{"compound": "Sc3GaN2", "space_group": "P63/mmc", "system": "(10-10) surface", "method": "r2SCAN+rVV10", "specific surface energy [J m-2]": 1.6}
{"compound": "Nb4TiTe2Se6(0001) slab", "space_group": "P63/mmc", "system": "alt. termination", "method": "DFT (PBEsol)", "specific surface energy [J m-2]": 0.8}
{"compound": "Fe3Cr5(010) slab", "space_group": "Cmmm", "system": "slab thickness = 5.9 Å", "method": "r2SCAN+rVV10", "remark": "doubtful: the reference from which the result counts may be unsound", "specific surface energy [J m-2]": 2.7}
{"compound": "Co2MnSn", "space_group": "Fm-3m", "system": "(110) surface", "method": "r2SCAN meta-GGA", "specific surface energy [J m-2]": 1.8}
{"compound": "ordered W0.25Mo0.75(001) slab", "space_group": "Ibam", "method": "r2SCAN meta-GGA", "specific surface energy [J m-2]": 2.3}
{"compound": "Al3Zn(221) slab", "space_group": "Pm-3m", "method": "r2SCAN meta-GGA", "specific surface energy [J m-2]": 0.9}
{"compound": "CaSr2As2(001) slab", "space_group": "Ibam", "method": "r2SCAN+rVV10", "specific surface energy [J m-2]": 0.7}
{"compound": "ordered Mg0.5Hg0.5Te0.5Se0.5(01-18) slab", "space_group": "R3m", "method": "r2SCAN+rVV10", "specific surface energy [J m-2]": 0.3}
{"compound": "Cd3Pd2La(11-20) slab", "space_group": "P6/mmm", "method": "r2SCAN meta-GGA", "specific surface energy [J m-2]": 0.9}
{"compound": "NiNb2(310) slab", "space_group": "I4/mcm", "system": "non-spin-polarized", "method": "r2SCAN meta-GGA", "specific surface energy [J m-2]": 2.6}
{"compound": "ZnTiMg(001) slab", "space_group": "P4/nmm", "system": "slab thickness = 10.3 Å", "method": "HSE06 hybrid DFT", "remark": "doubtful: it includes the strain energy of another functional's geometry", "specific surface energy [J m-2]": 0.6}
{"compound": "MnNiSe3", "space_group": "R-3", "system": "(0001) surface, 10.5 Å film", "method": "DFT (PBEsol)", "specific surface energy [J m-2]": 0.2}
{"compound": "NiCo4(121) slab", "space_group": "I4/m", "method": "r2SCAN meta-GGA", "specific surface energy [J m-2]": 2.3}
{"compound": "AlSiO4H(30-2) slab", "space_group": "P21/c", "method": "r2SCAN+rVV10", "specific surface energy [J m-2]": 1.6}
{"compound": "Pt3Co(110) slab", "space_group": "P4/mmm", "system": "slab thickness = 3.8 Å", "method": "MEAM (force field)", "specific surface energy [J m-2]": 2.3}
{"compound": "NaCaPt6Cu2B2", "space_group": "P6/mmm", "system": "(10-12) surface", "method": "r2SCAN meta-GGA", "specific surface energy [J m-2]": 1.5}
{"compound": "Mo2CsO6(010) slab", "space_group": "Cmmm", "method": "r2SCAN meta-GGA", "specific surface energy [J m-2]": 0.3}
{"compound": "AlCoRhRu(11-20) slab", "space_group": "P3m1", "system": "slab thickness = 6.8 Å", "method": "DFT (PBEsol)", "specific surface energy [J m-2]": 2.5}
{"compound": "NbZr2Si2(211) slab", "space_group": "P4/mbm", "method": "r2SCAN meta-GGA", "specific surface energy [J m-2]": 2.2}
{"compound": "SOF2(011) slab", "space_group": "Pmn21", "method": "r2SCAN+rVV10", "remark": "may be polar", "specific surface energy [J m-2]": 0.2}
{"compound": "GaLa4LiO8(110) slab", "space_group": "Cmmm", "method": "r2SCAN meta-GGA", "specific surface energy [J m-2]": 0.9}
{"compound": "trigonal Ti2C(0001) slab", "space_group": "R-3m", "method": "r2SCAN meta-GGA", "specific surface energy [J m-2]": 2.0}
{"compound": "Nb2Ca4O9(100) slab", "space_group": "P21/c", "method": "r2SCAN meta-GGA", "specific surface energy [J m-2]": 1.1}
{"compound": "Mg3Cd3In", "space_group": "R3", "system": "(0001) surface", "method": "r2SCAN meta-GGA", "specific surface energy [J m-2]": 0.5}